Formula	Symmetry	Case	Method	Result
C$_{11}$H$_{4}$Cl$_{2}$F$_{3}$N$_{5}$O$_{3}$S$_{4}$	P-1, triclinic	-	r2SCAN+rVV10	energy above hull 256 meV/atom; cohesive energy 4.84 eV/atom; density 2.03 g/cm³
Mg2MnPd6	P42/mnm	-	Meep, on r2SCAN	wire-grid extinction ratio at 365 nm 23.3 dB; wire-grid transmittance at 365 nm 66 %
Y4SbAs2Se	P2/m	-	r2SCAN+rVV10	calculated band gap 0.0 eV
CaMg5Au6	P2/m	-	r2SCAN	shear modulus 27.5 GPa; Young's modulus 74.3 GPa; Poisson ratio 0.35; density 10 g/cm³; hydrostatic bulk modulus 82.0 GPa; universal anisotropy index 0.86
Sb2O3	Fd-3m	-	r2SCAN+rVV10	electron density of states mass 1.3 m_e; effective density of conduction states at 300 K 3.7e+19 per cm³; distance to the next conduction band 0.00 eV; hole mass 3.9 m_e; hole density of states mass 19 m_e; effective density of valence states at 300 K 2e+21 per cm³
a-Se$_{0.68}$As$_{0.32}$	-	-	a learned potential	density 4.240 g/cm³; number density 32.872 atoms/nm³; mean coordination 2.324
SrAg2SiSe2S2	C2	-	r2SCAN shifted to the HSE06 gap	refractive index at 589 nm (along b) 2.52; refractive index at 589 nm (perpendicular to the bc plane) 2.67; refractive index at 589 nm (along c) 2.73
ScW2B4	Immm	-	PET-OMAD-S (machine-learned potential)	formation energy -0.7 eV per atom
AgPt$_{9}$Fe$_{2}$	P4/mmm, tetragonal	-	r2SCAN	field gradient's asymmetry (Fe) 0.00; field gradient Vzz (Ag) 1.59 ×10²¹ V/m²; field gradient's asymmetry (Ag) 0.00
PtLa$_{2}$S	R-3m, rhombohedral	-	r2SCAN+rVV10	interband ε2 (0.5 eV) 52; interband ε2 (0.75 eV) 36; interband ε2 (1 eV) 16; interband ε2 (1.25 eV) 7.8; interband ε2 (1.5 eV) 9.3; interband ε2 (2 eV) 2.8
ThPbRb$_{2}$Se$_{4}$	P2/m, monoclinic	at 300 K	r2SCAN+rVV10	lattice thermal conductivity 1.4 W/(m K); isotopically pure lattice thermal conductivity 1.4 W/(m K); lattice thermal conductivity in 100 nm grains 1.1 W/(m K); lattice thermal diffusivity 1.1 mm²/s; isochoric heat capacity 1.23 MJ/(m³ K); heat capacity weighted anharmonic linewidth percent of frequency 2.8
SrTi(BO3)2	R-3	-	HSE06	magnetic moment 0.0 μB per atom
VF$_{5}$	P2$_{1}$2$_{1}$2$_{1}$, orthorhombic	-	r2SCAN+rVV10	isochoric specific heat at 298 K 0.793 J/(g K)
SnTeSe	P3m1	1 + 1 superlattice	rev-vdW-DF2	volume 28 Å³ per atom
InZnSc$_{2}$	Fm-3m, cubic	-	r2SCAN	elastic constant (C11) 96.2 GPa; elastic constant (C12) 67.6 GPa; elastic constant (C44) 70.7 GPa
half-Heusler IrTiSb	F-43m, cubic	-	r2SCAN	rms displacement along one axis at 298 K (Ti) 0.064 Å; rms displacement along one axis at 298 K (Ir) 0.061 Å; rms displacement along one axis at 298 K (Sb) 0.062 Å
Cd$_{2}$La$_{3}$As$_{6}$	C2/m, monoclinic	-	r2SCAN	states at the Fermi level per eV per atom of its element (La 5d) 0.062; states at the Fermi level per eV per atom of its element (La 4f) 0.029; states at the Fermi level per eV per atom of its element (Cd 4d) 0.001; states at the Fermi level per eV per atom of its element (As 4s) 0.011; states at the Fermi level per eV per atom of its element (As 4p) 0.12
MnB$_{4}$	Pnnm, orthorhombic	(100) facet, outermost layer B, subsurface B and B and, on the other side, outermost layer Mn, subsurface B	r2SCAN	mean surface energy 3.18 J/m²; mean tensile surface stress averaged over directions 0.9 N/m
CuMo$_{3}$	P2/m, monoclinic	-	HSE06	bulk modulus 244 GPa
Y$_{6}$Se$_{3}$S$_{2}$	C2/m, monoclinic	-	r2SCAN	interband ε2 (3 eV) 4.1; interband ε2 (5 eV) 3.7
zinc blende GaN	-	+2% biaxial strain in the (110) plane	LAK	energy relative to the unstrained cell 10.86 meV/atom; mean in-plane stress, positive in tension 7.931 GPa
AgBaAs	I4$_{1}$md, tetragonal	-	r2SCAN+rVV10	electron mass (in the ab plane) 0.098 m_e; electron mass (along c) 0.060 m_e
Ni3Cu	C2/m	-	r2SCAN	reflectance (450 nm) 62 %; reflectance (550 nm) 67 %; reflectance (633 nm) 69 %; reflectance (650 nm) 70 %
AlPdCsF$_{6}$	Pnma, orthorhombic	at 300 K	r2SCAN	median speed (heat carriers along the worst direction) 1.4 km/s; median lifetime (heat carriers along the worst direction) 1.7 ps
LiFe2P3O10	P21/m	-	r2SCAN+U	magnetic moment 0.0 μB per atom
Ta2MoO6	P42/mnm	-	r2SCAN+U shifted to the HSE06 gap	calculated onset above band gap 0.45 eV; onset of direct absorption at 10 per μm 1.87 eV; efficiency of an ideal solar cell 0.5 μm thick by direct absorption 20.7 %
V$_{2}$ScO$_{4}$	I4$_{1}$/amd, tetragonal	-	r2SCAN+U	interband onset 2.73 eV; sunlight absorbed by an opaque piece 83 %; daylight through a 10 nm film 93 %; width of hyperbolic range 0.53 eV; mean interband ε2 from 800 to 2500 nm 0.18
ZnCsI$_{3}$	C2/m, monoclinic	-	MACE-MPA-0 (machine-learned potential)	volume 49 Å³ per atom
GaMg$_{4}$Ge$_{3}$	Pmm2, orthorhombic	-	r2SCAN	permittivity at 633 nm (ε1) 13; permittivity at 633 nm (ε2) 21
AlIn$_{3}$ScN$_{5}$	R3m, rhombohedral	-	PBEsol	hole mass (harmonic mean over directions) 0.487 m_e; shear modulus (Hill average) 54.00 GPa; Young's modulus (Hill average) 144.4 GPa; elastic constant C11 234.6 GPa; elastic constant C12 106.1 GPa
C15H13Br2MnN3	P-1	-	r2SCAN+rVV10	electron mass (at 12° from [1−11]) 9.9 m_e; electron mass (at 17° from [111]) 18 m_e
K2TlCl3	Immm	-	HSE06	shear modulus (Hill average) 8.70 GPa; Young's modulus (Hill average) 22.43 GPa; Poisson's ratio (Hill average) 0.289; longitudinal speed of sound in a polycrystal 2.989 km/s; transverse speed of sound in a polycrystal 1.629 km/s; elastic Debye temperature 169.0 K